Calculated properties

At the PW91 level, InP (indium(III) phosphide) shows a unit-cell volume of 210.4 Å³ and a number of atoms in the cell of 8.
According to SCAN, antiperovskite rubidium auride oxide has a unit-cell volume (Z = 1) of 166.0 Å³ and a volume per atom of 33.20 Å³.
At the DFT (PBE) level, tetragonal Ca2 Pb3 Sb2 Sn1 in P-4m2, No. 115 shows a unit-cell volume (8 atoms) of 233.8 Å³ and a volume per atom of 29.23 Å³.
According to r2SCAN meta-GGA, cubic Mn1 Rh2 Si1 in Fm-3m, No. 225 has a unit-cell volume (16 atoms) of 210.4 Å³ and a volume per atom of 13.15 Å³.
At the r²SCAN+rVV10 level, orthorhombic As1 B2 Ga1 N2 in Fmm2, No. 42 shows a unit-cell volume of 294.9 Å³ and a number of formula units Z of 4.
According to r2SCAN meta-GGA, tetragonal Ag3 Pd5 Sn2 in I4/m, No. 87 has a unit-cell volume (40 atoms) of 664.4 Å³.
According to DFT-LDA, tetragonal Ag1 Co1 Ti4 in P4/mmm, No. 123 has a unit-cell volume of 88.18 Å³, a number of atoms in the cell of 6 and a volume per atom of 14.70 Å³.
According to r2SCAN meta-GGA, orthorhombic Ge18 Mg24 Sr5 in Cmmm, No. 65 has a unit-cell volume of 2161 Å³, a number of formula units Z of 2 and a volume per atom of 22.99 Å³.
According to r2SCAN meta-GGA, monoclinic Cd1 Mg1 P2 Zn1 in P2/m, No. 10 has a unit-cell volume of 190.1 Å³, a number of formula units Z of 2 and a volume per atom of 19.01 Å³.
At the DFT (PBEsol) level, trigonal YAlO3 (yttrium monoaluminate) in P3m1, No. 156 shows a unit-cell volume (5 atoms) of 59.34 Å³ and a volume per atom of 11.87 Å³.
According to r2SCAN meta-GGA, rhombohedral Ca2 Pt3 Sn1 in R-3m, No. 166 has a unit-cell volume (hexagonal axes, Z = 3) of 358.5 Å³ and a volume per atom of 19.91 Å³.
According to r2SCAN meta-GGA, monoclinic Li1 S3 Ta1 in Cm, No. 8 has a unit-cell volume (Z = 4) of 406.6 Å³.
According to r²SCAN+rVV10, PbSc2Se4 in Pnma has a unit-cell volume of 682.4 Å³ and a number of atoms in the cell of 28.
At the r2SCAN meta-GGA level, rhombohedral In1 Sn4 Te5 in R-3m, No. 166 shows a unit-cell volume (hexagonal axes) of 954.0 Å³ and a number of formula units Z of 3.
At the r²SCAN+rVV10 level, monoclinic As2 Ba2 In2 P1 in C2/m, No. 12 shows a unit-cell volume of 428.8 Å³, a number of atoms in the cell of 14 and a volume per atom of 30.63 Å³.
At the SevenNet-0 (machine-learned potential) level, orthorhombic Fe3 Ni2 Pt1 in Cmmm, No. 65 shows a unit-cell volume of 143.8 Å³ and a number of atoms in the cell of 12.
According to HSE06 hybrid DFT, orthorhombic As2 Ba2 Mg1 in Cmc21, No. 36 has a unit-cell volume (20 atoms) of 653.1 Å³.
At the DFT (PBE) level, tetragonal Br4 C1 Mg4 in I4/mmm, No. 139 shows a unit-cell volume of 364.6 Å³ and a number of atoms in the cell of 18.
At the EAM (force field) level, CoPt2Ni9 in P4/mmm shows a unit-cell volume (Z = 1) of 135.2 Å³ and a volume per atom of 11.27 Å³.
According to rev-vdW-DF2, monoclinic Hf3 S3 Se2 Te1 in Cm, No. 8 has a unit-cell volume (Z = 2) of 437.9 Å³ and a volume per atom of 24.33 Å³.
According to DFT (PBEsol), KNO2 in Amm2 has a unit-cell volume (8 atoms) of 125.3 Å³ and a volume per atom of 15.66 Å³.
At the r2SCAN meta-GGA level, cubic Ni6 O8 Sc1 in Fm-3m, No. 225 shows a unit-cell volume of 694.2 Å³ and a number of formula units Z of 4.
According to MACE-MPA-0 (machine-learned potential), orthorhombic Ge2 Pd1 Pt1 Ta2 in Pmc21, No. 26 has a unit-cell volume of 191.2 Å³ and a number of formula units Z of 2.
At the PET-MAD-S 1.6 (machine-learned potential) level, HfMoSi3C5 in P3m1 shows a unit-cell volume (Z = 1) of 119.4 Å³.